| crystal | space group | case | method | remark | result | experiment |
|---|---|---|---|---|---|---|
| orthorhombic Co$_{2}$NiAl$_{9}$ | Immm | - | r2SCAN meta-GGA | - | energy of formation -0.37 eV/atom | - |
| cubic Ag$_{4}$Cl$_{3}$Br | Pm$\bar{3}$m | - | HSE06 hybrid DFT | - | computed band gap 2.09 eV | - |
| monoclinic Sr$_{2}$BiScO$_{6}$ | P2$_{1}$/c | at a temperature of 300 K | r2SCAN meta-GGA | - | median free path (heat carriers) 55 nm; median speed (heat carriers) 3.1 km/s; median lifetime (heat carriers) 13 ps | - |
| hexagonal Sc$_{2}$N | P6$_{3}$mc | - | r2SCAN+D3(BJ)-ATM | - | density of states within about 0.2 eV of the Fermi level 0.698 states/eV per atom | - |
| tetragonal Cs$_{2}$AgCaF$_{6}$ | P4/mmm | - | r2SCAN meta-GGA | - | nearest neighbours (Ag–F) 2.17 Å; nearest neighbours (Ca–F) 2.25 Å; nearest neighbours (Cs–F) 3.11 Å | - |
| orthorhombic La$_{4}$N$_{2}$Te$_{3}$ | Pnma | - | r2SCAN+rVV10 | - | rms displacement along one axis at 0 K (La) 0.036 Å; rms displacement along one axis at 0 K (N) 0.059 Å; rms displacement along one axis at 0 K (Te) 0.041 Å | - |
| monoclinic Ag$_{2}$CdGeTe$_{3}$Se | Cm | electrons as charge carriers | r2SCAN with spin–orbit coupling | The undoped crystal's own electrons and holes change the coefficient by 10 μV/K or more up to 10¹⁹ per cm³ at 600 K and up to 10¹⁹ at 900 K, and the second set's often at heavier doping and lower temperature too. Those values hang on the gap, and on giving electrons and holes the same relaxation time. r2SCAN usually makes a gap too narrow. HSE06 gives these bands a gap of 0.50 eV | highest power factor over relaxation time (300 K) 3.4 ×10¹⁰ W/(m K² s); highest power factor over relaxation time (600 K) 12 ×10¹⁰ W/(m K² s); highest power factor over relaxation time (900 K) 22 ×10¹⁰ W/(m K² s) | - |
| LaZn3Ga | I4mm | - | r2SCAN meta-GGA | - | volume 19.4 Å³/atom | - |
| hexagonal Gd$_{3}$CuGeS$_{7}$ | P6$_{3}$ | at a temperature of 600 K | r2SCAN meta-GGA | - | lattice thermal conductivity within one 100 nm grain (a) 0.85 W/(m K); lattice thermal conductivity within one 100 nm grain (b) 0.85 W/(m K); lattice thermal conductivity within one 100 nm grain (c) 0.95 W/(m K) | - |
| C10H12N2O | P-1 | - | r2SCAN+rVV10 | - | energy of formation -0.12 eV/atom | - |
| monoclinic MgZnSn$_{2}$As$_{4}$ | Pc | - | DFT (PBEsol) | - | lowest optical phonon at the zone centre (negative if imaginary) 41.83 cm⁻¹ | - |
| trigonal BaTa$_{2}$O$_{6}$ (barium metatantalate) | P$\bar{3}$1m | - | BLYP | - | lowest optical phonon at the zone centre (negative if imaginary) -33.29 cm⁻¹ | - |
| rhombohedral MgCdPo$_{2}$ | R3m | - | r2SCAN+rVV10 | - | mean Bader charge (Mg) 1.56 e; mean Bader charge (Cd) 0.50 e; mean Bader charge (Po) -1.03 e | - |
| monoclinic Tl$_{2}$CaBr$_{8}$ | C2/m | - | r2SCAN meta-GGA | - | r2SCAN gap without the coupling 1.62 eV | - |
| rhombohedral Ca$_{4}$GeTe$_{5}$ | R$\bar{3}$m | - | r2SCAN+rVV10 | - | volume 30.9 Å³/atom | - |
| K-phase YSiO2N | C2/c | O vacancy, site 8f at 0.14 0.15 0.2, in the growth that favours it most | r2SCAN with HSE06 band edges | further charges may be stable; By its imaginary polar vibration the perfect crystal would distort at 0 K, and these numbers are for the undistorted form | formation energy with Fermi level at valence band top (charge +2) -4.27 eV; formation energy with Fermi level at valence band top (charge +1) -1.76 eV; formation energy with Fermi level at valence band top (charge 0) 1.06 eV | - |
| monoclinic Mg$_{4}$GeS$_{6}$ | Cc | - | r2SCAN shifted to the HSE06 gap | - | refractive index at 589 nm (at 20° from c) 2.16; refractive index at 589 nm (at 40° from a) 2.18; refractive index at 589 nm (along b) 2.19 | - |
| tetragonal Mn$_{2}$P (dimanganese phosphide) | I4/mcm | - | DFT-LDA | without LO-TO splitting | top optical phonon 527 cm-1 | - |
| tetragonal Sr$_{2}$SnSb$_{4}$ | P$\bar{4}$m2 | - | r2SCAN+rVV10 | - | states at Fermi level with spin-orbit coupling 0.24 per eV per atom | - |
| SrPd6As2 | P4/mmm | - | r2SCAN meta-GGA | - | shear modulus 23.2 GPa; Young's modulus 63.5 GPa; Poisson ratio 0.37; density 9.05 g/cm³; hydrostatic bulk modulus 79.1 GPa; universal anisotropy index 9.1 | - |
| tetragonal HfAg | P4/nmm | - | r2SCAN meta-GGA | - | phonon energy below which half of the resistivity at 77 K lies 11 meV | - |
| tetragonal LaCdSbO | P4/nmm | - | r2SCAN meta-GGA | without LO-TO splitting | top optical phonon 367 cm-1 | - |
| monoclinic BiSnBS$_{4}$ | P2$_{1}$ | - | r2SCAN+rVV10 | - | isochoric specific heat at 298 K 0.319 J/(g K) | - |
| hexagonal Sc$_{3}$Zr$_{3}$CuTe$_{2}$ | P$\bar{6}$2m | - | r2SCAN meta-GGA | - | interband ε2 (3 eV) 13; interband ε2 (5 eV) 6.4 | - |
| AgTe | Fm-3m | - | r2SCAN+rVV10 | - | density 8.07 g/cm³; energy above competing phases 37 meV/atom; cohesive energy 2.86 eV/atom; states at Fermi level 0.51 per eV per atom | AgTe (empressite, Pnma): density = 7.61 g/cm³ |
| cubic La$_{3}$SnO | Pm$\bar{3}$m | - | DFT (PBEsol) | - | density of states within about 0.2 eV of the Fermi level 0.954 states/eV per atom; shear modulus (Hill average) 39.54 GPa; Young's modulus (Hill average) 101.4 GPa; elastic constant C11 138.7 GPa; elastic constant C12 47.39 GPa; elastic constant C44 35.91 GPa | - |
| triclinic CaH$_{4}$As$_{2}$O$_{8}$ (monocalcium arsenate) | P$\bar{1}$ | - | r2SCAN meta-GGA | - | elastic constant (C45) 5.4 GPa; elastic constant (C46) 6.0 GPa; elastic constant (C56) -5.3 GPa | - |
| rhombohedral TlBi$_{2}$GaO$_{6}$ | R3 | - | r2SCAN meta-GGA | - | electrons per atom (filled shells, Tl 6s) 0.8; band centre from the valence band top (filled shells, Tl 6s) -5.80 eV; electrons per atom (filled shells, Tl 6p) 0.8; band centre from the valence band top (filled shells, Tl 6p) -3.57 eV; electrons per atom (filled shells, Bi 6s) 1.7; band centre from the valence band top (filled shells, Bi 6s) -8.13 eV | - |
| tetragonal Co$_{3}$Rh$_{5}$ | P4/mmm | constrained to the Co$_{3}$Pd$_{5}$ lattice | DFT-LDA | - | net moment 0.71 μB/atom | - |
| trigonal InGaSiF$_{6}$ | P3m1 | - | r2SCAN meta-GGA | - | computed least direct gap 4.55 eV | - |
| cubic hafnium tungstate | - | - | r2SCAN meta-GGA | - | energy above hull 40 meV/atom; cohesive energy 6.77 eV/atom; density 5.80 g/cm³; formation energy with spin-orbit coupling -2.667 eV/atom | - |
| trigonal CeFeBr$_{6}$ | P$\bar{3}$1m | - | r2SCAN+U+rVV10 | - | band centre from the valence band top (filled shells, Br 4p) -1.49 eV | - |